We ran a learned potential, on a structure that the potential relaxed and DFT didn't on monoclinic BCoO₃ (C2/c) and found that its volume by a learned potential, on a structure that it relaxed and DFT didn't is 7.34 Å³ per atom, its formation energy by a learned potential, on a structure that it relaxed and DFT didn't is -1.966 eV per atom and its energy above rivals by a learned potential, on a structure that it relaxed and DFT didn't is 39 meV per atom.

When rhombohedral Be₃CO (R3m) is calculated with a learned potential, on a structure that the potential relaxed and DFT didn't, the volume by a learned potential, on a structure that it relaxed and DFT didn't is 7.05 Å³ per atom, the formation energy by a learned potential, on a structure that it relaxed and DFT didn't is -1.257 eV per atom and the energy above rivals by a learned potential, on a structure that it relaxed and DFT didn't is 212 meV per atom.

When cubic RuSc₂Si (Fm3̄m) is calculated with a learned potential, on a structure that the potential relaxed and DFT didn't, the volume by a learned potential, on a structure that it relaxed and DFT didn't is 16.69 Å³ per atom, the formation energy by a learned potential, on a structure that it relaxed and DFT didn't is -0.596 eV per atom and the energy above rivals by a learned potential, on a structure that it relaxed and DFT didn't is 179 meV per atom.

We ran a learned potential, on a structure that the potential relaxed and DFT didn't on orthorhombic Be₄K₃O₁₈P₅ (P2₁2₁2) and found that its volume by a learned potential, on a structure that it relaxed and DFT didn't is 13.79 Å³ per atom, its formation energy by a learned potential, on a structure that it relaxed and DFT didn't is -2.762 eV per atom and its energy above rivals by a learned potential, on a structure that it relaxed and DFT didn't is 32 meV per atom.